Calculated properties

compound  symmetry  method  result
LaYZn2As2O2  P4mm  r2SCAN meta-GGA  La RMS displacement per axis at 0 K 0.034 angstrom; Y RMS displacement per axis at 0 K 0.038 angstrom; Zn RMS displacement per axis at 0 K 0.048 angstrom; As RMS displacement per axis at 0 K 0.043 angstrom; O RMS displacement per axis at 0 K 0.056 angstrom
sulvanite Cu3NbSe4  -  r2SCAN meta-GGA  Cu RMS displacement per axis at 0 K 0.050 angstrom; Nb RMS displacement per axis at 0 K 0.034 angstrom; Se RMS displacement per axis at 0 K 0.042 angstrom
Sr2LuNbO6  P21/c  r2SCAN meta-GGA  Sr RMS displacement per axis at 0 K 0.042 angstrom; Lu RMS displacement per axis at 0 K 0.029 angstrom; Nb RMS displacement per axis at 0 K 0.031 angstrom; O RMS displacement per axis at 0 K 0.060 angstrom
Ba2ScHO3  I4mm  r2SCAN meta-GGA  Ba RMS displacement per axis at 0 K 0.037 angstrom; Sc RMS displacement per axis at 0 K 0.040 angstrom; O RMS displacement per axis at 0 K 0.063 angstrom; H RMS displacement per axis at 0 K 0.156 angstrom